First-principles data

- PtSCl (C2/m): r2SCAN+D4 unit-cell volume (Z = 4) 266.6 Å³, volume per atom 22.22 Å³
- PbCrF6 (Fm-3m): PBEsol unit cell volume 614.3 Å³, number of formula units Z 4